Q: What does r²SCAN+rVV10 give for NbNiSe5 (space group Cmcm, orthorhombic)?
A: The average volume per atom is 21.3 Å³/atom.

Q: What does r²SCAN give for the In_Si defect in Cu2SiSSe2 (space group Cmc21, orthorhombic) (1/6 substitution)?
A: The a-axis lattice constant is 11.49 Å, the unit cell dimension b is 6.604 Å, the lattice parameter c is 6.298 Å, the avg. dopant–NN distance (4 neighbors) is 2.520 Å and the relative change in volume per atom is 2.198 %.

Task: estimate the r²SCAN+rVV10 result for Ba2TeSe5 (space group Cm, monoclinic) (temperature: 300 K).
Answer: a-axis lattice thermal conductivity of a single 100 nm grain 0.60 W/mK, lattice thermal conductivity along the b axis within a single 100 nm grain 0.75 W/mK and c-axis lattice thermal conductivity of a single 100 nm grain 0.69 W/mK

Q: What does r²SCAN give for YRhGa5 (space group P4/mmm, tetragonal)?
A: The imaginary dielectric function ε2 (interband only) at 3 eV is 18 and the imaginary dielectric function ε2 (interband only) at 5 eV is 9.3.

Task: estimate the r²SCAN+rVV10 result for CHO (space group P-1, triclinic).
Answer: formation energy from the elements -0.77 eV per atom

Q: What does r²SCAN give for Sc2Zn3Ga3 (space group Pmmm, orthorhombic)?
A: The NN Zn–Zn separation is 2.80 Å, the dNN(Zn–Ga) is 2.81 Å and the dNN(Sc–Ga) is 2.83 Å.

Q: What does r²SCAN give for BaCaMgWN4 (space group I-4, tetragonal)?
A: The κL along a at room temperature (BTE, r2SCAN) is 5.22 W/mK, the κL along b at room temperature (r2SCAN, phonon BTE) is 5.22 W/mK, the c-axis lattice thermal conductivity at room temperature from the Boltzmann transport equation with r2SCAN is 3.21 W/mK, the phonon mean free path at 50% cumulative lattice thermal conductivity at room temperature (BTE, r2SCAN) is 44.0 nm, the mean κ_lat at room temperature with no phonon–isotope scattering (r2SCAN phonon BTE) is 4.57 W/mK and the four-phonon (4ph) share of scattering among the phonons responsible for heat transport at room temperature from the Peierls–Boltzmann equation in r2SCAN is 5.3 %.

Q: What does r²SCAN give for Sr5Ga5Bi (space group P-6m2, hexagonal)?
A: The a-axis lattice constant is 5.798 Å and the lattice parameter c is 10.55 Å.

Q: What does r²SCAN give for AlB2-type UB2?
A: The product of resistivity and electron mean free path along the least favourable axis is 10.1 ×10⁻¹⁶ Ω m² and the spin polarization of the current is -27 %.

Q: What does WC give for RhPtCu2Te8 (space group C2/m, monoclinic)?
A: The formation energy from the elements is -0.14 eV per atom.

Task: estimate the r²SCAN result for KNaTiO3 (space group C2/c, monoclinic) (temperature: 600 K).
Answer: a-axis lattice thermal conductivity of a single 100 nm grain 1.6 W/mK, lattice thermal conductivity along the b axis within a single 100 nm grain 1.5 W/mK and c-axis lattice thermal conductivity of a single 100 nm grain 3.1 W/mK

Task: estimate the r²SCAN result for CaPdSi (space group Imm2, orthorhombic).
Answer: mean ε2 over 800–2500 nm (interband only, no Drude term) 17

Q: What does r²SCAN give for CaAuIn2(010) (space group Cmcm, orthorhombic)?
A: The surface energy is 0.72 J/m².

Task: estimate the r²SCAN with HSE06 band edges result for the Zr_Y defect in YAgSe2 (space group P212121, orthorhombic).
Answer: number of unpaired electrons in the +1 charge state 0.00, number of unpaired electrons in the 0 charge state 1 and number of unpaired electrons in the -1 charge state 2

Q: What does r²SCAN give for La11Ag4Al9 (space group Cmmm, orthorhombic)?
A: The principal EFG component Vzz at the Ag site is 13.5 ×10²¹ V/m² and the EFG asymmetry (Ag) is 0.46.

Task: estimate the r²SCAN+rVV10 result for Pb2PdBr6 (space group P21/c, monoclinic).
Answer: highest phonon frequency ω_max 250 cm⁻¹, ωLO,max at Γ 250 cm⁻¹, DOS-weighted average phonon frequency ωav 98 cm⁻¹, Debye temperature from the mean phonon frequency 188 K, maximum phonon gap 53 cm⁻¹ and zero-point vibrational energy 18.2 meV atom⁻¹